Computed values

Within r2SCAN meta-GGA, TiNi7 (P-6m2) is found to have a nearest neighbours (Ni–Ni) of 2.42 Å and a nearest neighbours (Ti–Ni) of 2.50 Å. Within r2SCAN meta-GGA, Mn6Rh5Pd (No. 65) is found to have a nearest neighbours (Mn–Rh) of 2.61 Å and a nearest neighbours (Mn–Pd) of 2.64 Å. Nb6RhPd (Pm-3) was studied in r2SCAN meta-GGA, where its nearest neighbours (Nb–Nb) equals 2.56 Å, its nearest neighbours (Nb–Rh) equals 2.88 Å and its nearest neighbours (Nb–Pd) equals 2.89 Å. Within r2SCAN+rVV10, C11H9CdN7O4 (P-1) is found to have a nearest neighbours (C–H) of 1.08 Å, a nearest neighbours (O–N) of 1.23 Å, a nearest neighbours (C–N) of 1.33 Å, a nearest neighbours (N–N) of 1.35 Å and a nearest neighbours (Cd–O) of 2.30 Å.